ordered Hf0.2Zr0.4Ti0.4N (Immm) | PBEsol | unit cell volume: 216.0 Å³ | number of atoms in the cell: 20
C12H14Cu3I3N4S (P-1) | r2SCAN+rVV10 | unit cell volume: 944.2 Å³ | number of formula units Z: 2
Ag2H (P-3m1) | SevenNet-0 (machine-learned potential) | unit cell volume (Z = 1): 38.41 Å³ | volume per atom: 12.80 Å³
Sc6FeAl2 (P-62m) | r2SCAN | unit cell volume (9 atoms): 191.2 Å³ | volume per atom: 21.24 Å³
MgHg2TeO6 (R-3) | r2SCAN | unit cell volume (hexagonal axes, 30 atoms): 359.4 Å³
CaIn2O4 (Fd-3m) | r2SCAN | unit cell volume: 799.1 Å³ | number of formula units Z: 8
ordered Hg0.25Zn0.75S (P3m1) | PBEsol | unit cell volume: 165.4 Å³ | number of atoms in the cell: 8
RhPd3As8 (R-3) | r2SCAN | unit cell volume (hexagonal axes, Z = 3): 650.2 Å³
1T-zirconium(IV) sulfide | r2SCAN+rVV10 | unit cell volume (Z = 1): 68.55 Å³
Ag5Cu3 (R-3m) | EAM (force field) | unit cell volume (hexagonal axes, 24 atoms): 372.2 Å³ | volume per atom: 15.51 Å³
ScSBr (Pmmn) | r2SCAN+rVV10 | unit cell volume (6 atoms): 151.9 Å³ | volume per atom: 25.31 Å³
RbCsAu4P2 (I-4m2) | PBEsol | unit cell volume: 507.3 Å³ | number of formula units Z: 2 | volume per atom: 31.71 Å³